Simulation summary

| formula | symmetry | case | method | remark | result |
|---|---|---|---|---|---|
| PtSe2O5 | C2/c | at 600 K | r2SCAN+rVV10 | - | median speed (heat carriers along the worst direction) 1.3 km/s; median lifetime (heat carriers along the worst direction) 11 ps |
| orthorhombic YMg$_{4}$Pd | Pmma | - | r2SCAN | - | electrons outside the atoms per formula unit 0.23 |
| trigonal MnSnF$_{6}$ | P312 | - | r2SCAN+U | - | hole mass (in the ab plane) 44 m_e; hole mass (along c) 14 m_e |
| karrooite (MgTi$_{2}$O$_{5}$) | Cmcm | (023) face, terminated by O over O and O | r2SCAN | - | surface energy 0.89 J/m² |
| orthorhombic YSi$_{3}$N$_{5}$ | P2$_{1}$2$_{1}$2$_{1}$ | $\mathrm{Al_{Si}}$, 4a site, fractional coordinates 0.04, 0.96, 0.04, growth limit where the defect forms most readily | r2SCAN with HSE06 band edges | further charges may be stable | formation energy with Fermi level in mid gap 0.64 eV |
| SnRuGe | F-43m | - | MS0 | - | energy of formation -0.04 eV per atom |
| rhombohedral BiScO$_{3}$ | R3m | - | r2SCAN | - | energy above hull 47 meV/atom; cohesive energy 5.49 eV/atom; density 6.83 g/cm³; formation energy with spin-orbit coupling -2.443 eV/atom |
| Mg2TeSe | Cm | - | r2SCAN+rVV10 | - | electron mass (at 7° from the normal to the ab plane) 0.21 m_e; electron mass (at 7° from a) 0.22 m_e; electron mass (along b) 0.22 m_e |